First-principles data

According to DFT-r2SCAN, WTaHfC3 in P63mc, No. 186 has a conventional cell volume of 134.2 Å³ and a number of formula units Z of 2.
According to DFT-HSE06, OsNaF6 in R-3m, No. 166 has a conventional cell volume (hexagonal axes) of 344.5 Å³, a number of atoms in the cell of 24 and a volume per atom of 14.35 Å³.